hybrid DFT (HSE06) predicts that O vacancy in Zr3O3N2 (space group Cmcm) (site 8f at 0 0.04 0.12) (remark: further charges may be stable) has a (+/2+) level relative to the valence band maximum of 2.36 eV, a (+/2+) level's depth below the conduction band minimum of 1.72 eV, a (0/+) level relative to the valence band maximum of 2.92 eV and a (0/+) level's depth below the conduction band minimum of 1.16 eV.
r²SCAN with HSE06 band edges gives interstitial tantalum (Ta<sub>i</sub>) in orthorhombic TlTaS<sub>3</sub> (space group No. 62) (remark: further charges may be stable) a (4+/5+) level relative to the valence band maximum of 0.98 eV, a (4+/5+) level's depth below the conduction band minimum of 0.11 eV, a (3+/4+) level relative to the valence band maximum of 1.02 eV, a (3+/4+) level's depth below the conduction band minimum of 0.07 eV, a (2+/3+) level relative to the valence band maximum of 1.05 eV and a (2+/3+) level's depth below the conduction band minimum of 0.04 eV.
DFT (r2SCAN) gives triclinic PtAl<sub>7</sub>W<sub>12</sub>O<sub>48</sub> (space group No. 1) (remark: the magnetic order is undecided) a maximum on-site magnetic moment of 0.49 Bohr magnetons, a magnetic polarization J of 0.01 T and an energetic preference for ferromagnetism over the lowest-lying alternative ordering of 0.0 meV per magnetic atom.
r²SCAN+rVV10 with HSE06 band edges predicts that a fluorine-for-selenium substitution (F<sub>Se</sub>) in monoclinic Cd<sub>3</sub>Se<sub>2</sub>S (space group No. 9) (Wyckoff position 4a at (0.38, 0.25, 0.63), chemical potentials most favourable to the defect) has a defect formation enthalpy with the Fermi energy at midgap of 0.70 eV.
r²SCAN+U predicts that DyNiPtO4 (space group Pnma) has a volume of 11.2 A^3/atom.
r²SCAN+rVV10 predicts that monoclinic Hf<sub>4</sub>AsTe<sub>5</sub> (space group No. 12) has a density of states at the Fermi level of 0.30 per eV per atom.
HSE06 + SOC predicts that n-type carriers in hexagonal YAgSi (space group No. 189) has a thermoelectric power (TEP) at 900 K with doping of 1e+18 per cubic centimetre of -13 μV K⁻¹, a thermoelectric power (TEP) at 900 K with doping of 1e+19 per cubic centimetre of -14 μV K⁻¹, a thermoelectric power (TEP) at 900 K with doping of 1e+20 per cubic centimetre of -22 μV K⁻¹ and a thermoelectric power (TEP) at 900 K with doping of 1e+21 per cubic centimetre of -43 μV K⁻¹.
HSE06 + SOC gives Cu2CdGeTe4 (space group I-42m) a thermoelectric power of the undoped crystal at 300 K of -216 μV K⁻¹, a thermoelectric power of the undoped crystal at 600 K of -128 μV K⁻¹ and a thermoelectric power of the undoped crystal at 900 K of -82 μV K⁻¹.